Calculated properties

Rb2HgP (space group R-3m, No. 166), (01-12) slab by r²SCAN (remark: may be polar) → surface energy 0.3 J/m²
CsBe2(BO3)F2 (space group R32) by r²SCAN → powder d 0.34 pm/V, largest d with pump and harmonic polarised alike 0.50 pm/V, Miller ratio 0.182 pm/V
ZrPdCu2 (space group Pmmn, No. 59) by r²SCAN → electrons per atom (filled shells, Zr 4d) 3.2, band centre from the Fermi level (filled shells, Zr 4d) -2.81 eV, electrons per atom (filled shells, Pd 4d) 9.2, band centre from the Fermi level (filled shells, Pd 4d) -3.82 eV, electrons per atom (filled shells, Cu 3d) 9.7, band centre from the Fermi level (filled shells, Cu 3d) -3.19 eV
tetragonal TaTe4(100)/rhombohedral SrZrN2(10-14) stack by r²SCAN+rVV10 → shortest distance across 3.29 Å, interface dipole 1.62 eV
Ba2PtF6 (space group Cmce, No. 64) by r²SCAN → mean Bader charge (Ba) 1.74 e, mean Bader charge (Pt) 1.09 e, mean Bader charge (F) -0.76 e
C3H6BiN9O (space group P21/c, No. 14) by r²SCAN+rVV10 → bulk modulus 20 GPa
Pm2InTe (space group Cmcm, No. 63), point defect Vac_{In}^{0} by r²SCAN+rVV10 (remark: 4f moments left out) → change of the net moment by a vacancy 0.00 μB
LaRh2IrAl4 (space group R-3m) by r²SCAN → unscreened plasma energy of free electrons 4.01 eV, least unscreened plasma energy over polarisations 1.97 eV, lowest plasmon 16.12 eV, sunlight absorbed by an opaque piece 46 %, daylight through a 10 nm film 30 %, width of hyperbolic range 0.00 eV
Y4Pd (space group I-42d, No. 122) by r²SCAN → states at the Fermi level 0.91 per eV per atom
CrSbO4 (space group I-4m2, No. 119) by r²SCAN+U → energy above hull 104 meV/atom, density 5.45 g/cm³, formation energy with spin-orbit coupling -1.885 eV/atom
CaNiSi2O6 clinopyroxene by r²SCAN+U → vibrational free energy (50 K) 87 meV/atom, vibrational free energy (100 K) 86 meV/atom, vibrational free energy (200 K) 80 meV/atom, vibrational free energy (298 K) 67 meV/atom, vibrational free energy (600 K) -3 meV/atom, vibrational free energy (1000 K) -149 meV/atom
BaRh2Sb (space group R-3m), (10-10) surface, 7.8 Å film by EV93 → calculated band gap 0.0 eV